Simulation summary

## In₉Zr₂ (space group P-3m1, trigonal)
r2SCAN meta-GGA results
Drude plasma frequency: 4.33 eV
root-mean-square Fermi velocity: 5.80 ×10⁵ m/s
bulk resistivity × electron mean free path: 17.5 ×10⁻¹⁶ Ω m²
smallest principal plasma frequency: 4.32 eV
largest principal value of ωp: 4.35 eV
ρλ product along the best axis: 16.8 ×10⁻¹⁶ Ω m²

## GeMnNi₂ (space group Cmcm, orthorhombic)
r2SCAN meta-GGA results
Drude plasma frequency: 4.24 eV
root-mean-square Fermi velocity: 5.43 ×10⁵ m/s
bulk resistivity × electron mean free path: 15.6 ×10⁻¹⁶ Ω m²
smallest principal plasma frequency: 3.63 eV
largest principal value of ωp: 5.23 eV
ρλ product along the best axis: 10.1 ×10⁻¹⁶ Ω m²

## Ca2MnRh4Ge3 (space group P-4m2)
r2SCAN meta-GGA results
Drude plasma frequency: 2.74 eV
root-mean-square Fermi velocity: 3.77 ×10⁵ m/s
bulk resistivity × electron mean free path: 26.8 ×10⁻¹⁶ Ω m²
smallest principal plasma frequency: 2.70 eV
largest principal value of ωp: 2.82 eV
ρλ product along the best axis: 25.5 ×10⁻¹⁶ Ω m²

## C₂Cr₃Ga₂Mo (space group P3m1, trigonal)
r2SCAN meta-GGA results
Drude plasma frequency: 2.26 eV
root-mean-square Fermi velocity: 3.30 ×10⁵ m/s
bulk resistivity × electron mean free path: 35.1 ×10⁻¹⁶ Ω m²
smallest principal plasma frequency: 1.02 eV
largest principal value of ωp: 2.67 eV
ρλ product along the best axis: 25.5 ×10⁻¹⁶ Ω m²

## GeMg₅Sc₆ (space group Cmmm, orthorhombic)
r2SCAN meta-GGA results
Drude plasma frequency: 2.12 eV
root-mean-square Fermi velocity: 2.20 ×10⁵ m/s
bulk resistivity × electron mean free path: 26.3 ×10⁻¹⁶ Ω m²
smallest principal plasma frequency: 1.84 eV
largest principal value of ωp: 2.47 eV
ρλ product along the best axis: 20.1 ×10⁻¹⁶ Ω m²

## Ga₄NiZn (space group P4/mcc, tetragonal)
r2SCAN meta-GGA results
Drude plasma frequency: 7.33 eV
root-mean-square Fermi velocity: 9.59 ×10⁵ m/s
bulk resistivity × electron mean free path: 9.51 ×10⁻¹⁶ Ω m²
smallest principal plasma frequency: 7.27 eV
largest principal value of ωp: 7.36 eV
ρλ product along the best axis: 9.49 ×10⁻¹⁶ Ω m²

## Mg₆PdZn (space group I4/mmm, tetragonal)
r2SCAN meta-GGA results
Drude plasma frequency: 6.82 eV
root-mean-square Fermi velocity: 10.3 ×10⁵ m/s
bulk resistivity × electron mean free path: 11.6 ×10⁻¹⁶ Ω m²
smallest principal plasma frequency: 6.10 eV
largest principal value of ωp: 7.16 eV
ρλ product along the best axis: 10.8 ×10⁻¹⁶ Ω m²

## Ce3PdPt2InSn2 (space group Amm2)
r2SCAN meta-GGA results
Drude plasma frequency: 1.79 eV
root-mean-square Fermi velocity: 2.06 ×10⁵ m/s
bulk resistivity × electron mean free path: 38.4 ×10⁻¹⁶ Ω m²
smallest principal plasma frequency: 1.23 eV
largest principal value of ωp: 2.44 eV
ρλ product along the best axis: 22.8 ×10⁻¹⁶ Ω m²